Computed values

- GaPtMg (I4mm): revTPSS cell volume 93.86 Å³, number of atoms in the cell 6
- AlKF$_4$ (P4/mbm): r2SCAN+rVV10 cell volume 152.9 Å³, number of formula units Z 2
- ordered Zr$_{0.875}$Ti$_{0.125}$V$_2$O$_7$ (R$\bar{3}$): DFT (r2SCAN) unit-cell volume (hexagonal axes) 4133 Å³, number of atoms in the cell 240, volume per atom 17.22 Å³
- Eu$_2$SiO$_7$C (P$\bar{1}$): DFT (r2SCAN) unit-cell volume (22 atoms) 262.9 Å³
- BiZn$_2$K$_2$As (P$\bar{6}$m2): r2SCAN+rVV10 volume of the conventional unit cell 175.4 Å³, number of atoms in the cell 6, volume per atom 29.24 Å³
- Hf$_4$Sc$_2$LiNaS$_{12}$ (C2/m): r2SCANh cell volume V 911.2 Å³, number of formula units Z 2
- Al$_2$Ni$_2$PdCu (Amm2): MACE-MPA-0 (machine-learned potential) unit-cell volume 152.8 Å³, number of formula units Z 2, volume per atom 12.74 Å³
- AcNaO$_2$ (I4$_1$/amd): DFT (r2SCAN) cell volume (16 atoms) 292.3 Å³
- tetragonal TlS (I4/mcm): MACE-MPA-0 (machine-learned potential) unit cell volume 450.3 Å³, number of formula units Z 8
- HfGeTe4 (Cmc21): DFT (r2SCAN) unit cell volume 744.9 Å³, number of formula units Z 4
- SiO$_2$ (Pna2$_1$): DFT-PBEsol unit-cell volume (12 atoms) 180.4 Å³
- PbSc$_3$C (Pm$\bar{3}$m): DFT-PBE unit cell volume (5 atoms) 95.04 Å³